Calculated properties

r2SCAN+rVV10 and r2SCAN gives C1 O1 S1 (R3m, no. 160) an electron Frohlich coupling of 0.905, an electron polaron binding of 47 meV, a hole Frohlich coupling of 1.01, a hole polaron binding of 60 meV, a hole polaron mass of 4.3 m_e and a mean longitudinal polar phonon of 56 meV.
r2SCAN+rVV10 and r2SCAN predicts that SrSn3S4 (Pm) has an electron Frohlich coupling of 0.641, an electron polaron binding of 18 meV, an electron polaron mass of 0.27 m_e, a hole Frohlich coupling of 0.832, a hole polaron binding of 23 meV and a hole polaron mass of 0.38 m_e.
DFT (r2SCAN) gives GaAlO3 (R32) an electron Frohlich coupling of 1.47, an electron polaron binding of 135 meV, an electron polaron mass of 0.45 m_e and a mean longitudinal polar phonon of 90 meV.
DFT (r2SCAN) gives Li1 Mg1 O4 V1 (Cmcm, no. 63) an electron Frohlich coupling of 5.39, an electron polaron binding of 440 meV, a hole Frohlich coupling of 3.43, a hole polaron binding of 272 meV, a hole polaron mass of 4.8 m_e and a mean longitudinal polar phonon of 75 meV.
r2SCAN+rVV10 and r2SCAN gives Al1 In1 Se4 Zn1 (I-4, no. 82) an electron Frohlich coupling of 0.469, an electron polaron binding of 14 meV, an electron polaron mass of 0.20 m_e, a hole Frohlich coupling of 0.949 and a hole polaron binding of 29 meV.
r2SCAN+rVV10 and r2SCAN predicts that rock salt SrPo has an electron Frohlich coupling of 1.21, an electron polaron binding of 22 meV, an electron polaron mass of 0.44 m_e, a hole Frohlich coupling of 1.32, a hole polaron binding of 24 meV and a hole polaron mass of 0.71 m_e.
r2SCAN+U gives Rb2NiF6 (Fm-3m) an electron Frohlich coupling of 10.8, a hole Frohlich coupling of 19.1 and a mean longitudinal polar phonon of 24 meV.
DFT (r2SCAN) gives Hf3 N4 (R-3m, no. 166) an electron Frohlich coupling of 1.21, an electron polaron binding of 83 meV, an electron polaron mass of 0.80 m_e, a hole Frohlich coupling of 0.920, a hole polaron binding of 63 meV and a hole polaron mass of 0.50 m_e.